1. rhombohedral Mg$_{5}$B$_{4}$ [R-3m]: r2SCAN meta-GGA unit cell volume (hexagonal axes) 368.0 Å³, number of formula units Z 3
2. hexagonal GdRh$_{5}$ [P6/mmm]: GGA-PBEsol unit cell volume (6 atoms) 98.56 Å³
3. wurtzite magnesium telluride: r²SCAN+rVV10 unit cell volume 133.7 Å³, number of atoms in the cell 4
4. rhombohedral Bi$_{2}$Se$_{2}$Te [R3m]: GFN1-xTB (tight binding) volume of the conventional unit cell (hexagonal axes, Z = 3) 406.3 Å³
5. Ni2In3 [P-3m1]: GGA-PBE conventional cell volume (Z = 1) 91.35 Å³
6. tetragonal TaMo$_{6}$ [I4/mmm]: EAM (force field) conventional cell volume 222.6 Å³, number of atoms in the cell 14, volume per atom 15.90 Å³
7. rhombohedral TlBO$_{3}$ [R-3c]: r²SCAN+rVV10 conventional cell volume (hexagonal axes, Z = 6) 342.3 Å³
8. tetragonal strontium molybdate(VI): PET-OMAD-S (machine-learned potential) unit cell volume (24 atoms) 344.6 Å³, volume per atom 14.36 Å³
9. tetragonal hafnium germanate [I-4m2]: MACE-MPA-0 (machine-learned potential) conventional cell volume 151.4 Å³, number of formula units Z 2
10. orthorhombic Sb$_{4}$Se$_{3}$Te$_{3}$ [Immm]: GGA-PBEsol cell volume V 557.3 Å³, number of formula units Z 2
11. monoclinic KNa$_{7}$Co$_{2}$O$_{6}$ [C2/m]: PBE+U volume of the conventional unit cell 513.3 Å³, number of formula units Z 2, volume per atom 16.04 Å³
12. orthorhombic InGa$_{2}$AuSb$_{4}$ [Pmm2]: GGA-PBEsol volume of the conventional unit cell (8 atoms) 239.2 Å³
13. double perovskite Cs2BiCuCl6 [Fm-3m]: HSEsol unit cell volume (Z = 4) 1123 Å³, volume per atom 28.08 Å³
14. orthorhombic Ta$_{4}$GaTe$_{2}$Se$_{2}$S$_{4}$ [Imm2]: DFT-LDA unit cell volume 563.7 Å³, number of atoms in the cell 26
15. monoclinic AgCuIn$_{2}$Se$_{2}$Te$_{2}$ [C2]: r2SCAN meta-GGA unit cell volume 465.7 Å³, number of atoms in the cell 16, volume per atom 29.10 Å³
16. cubic tripotassium bismuthide [Fm-3m]: r2SCAN meta-GGA volume of the unit cell 637.4 Å³, number of formula units Z 4, volume per atom 39.84 Å³
17. hexagonal LaTeCl [P6$_{3}$mc]: PBE+D3(BJ) (remark: doubtful) volume of the conventional unit cell (6 atoms) 196.5 Å³
18. 1T-titanium(IV) selenide: r²SCAN+D3(BJ) cell volume V (3 atoms) 65.32 Å³, volume per atom 21.77 Å³
19. trigonal In$_{2}$GaP$_{2}$As [P3m1]: rSCAN unit cell volume (6 atoms) 148.5 Å³, volume per atom 24.76 Å³
20. FeGaSn [F-43m]: rSCAN (remark: not the ground state; doubtful) volume of the unit cell 206.0 Å³, number of formula units Z 4
21. monoclinic Pb$_{2}$SiN$_{4}$ [Pm]: GGA-PBEsol unit cell volume (Z = 2) 206.6 Å³, volume per atom 14.76 Å³
22. rhombohedral Zr$_{3}$Se$_{2}$S [R32]: PET-OMAD-S (machine-learned potential) unit cell volume (hexagonal axes) 336.9 Å³, number of atoms in the cell 18
23. hexagonal ZnInF$_{3}$ [P6$_{3}$/mmc]: r2SCAN meta-GGA unit-cell volume 433.5 Å³, number of atoms in the cell 30
24. monoclinic ZrSnO$_{4}$ [P2$_{1}$/c]: DFT-LDA cell volume V (12 atoms) 132.8 Å³